DFT results

a learned potential, harmonic, at constant volume, on a structure that the potential relaxed and DFT didn't run on KNaAl2Si2O8 [P1] finished: MLIP harmonic C_V(298 K) = 231 J/(mol K)
PBEsol run on SrPd2P2 [I4/mmm] finished: lowest zone-centre optic mode frequency (negative when imaginary) = 90.09 cm^-1, average linear thermal expansion coefficient at 300 K = 15.23 ppm/°C, overall Grueneisen parameter (T = 300 K) = 2.368, heat capacity at 300 K under constant pressure = 121.65 J/(mol K), entropy S at T = 298.15 K = 172.55 J/(mol K)